Compound & Space group & System & Functional & Softest optical mode frequency at q = 0 (negative if unstable) [cm^-1] \\
\hline
intermetallic TaNi5 & P-62m & -4.5% uniaxial strain along [0001] & DFT-PBEsol & 155.9 \\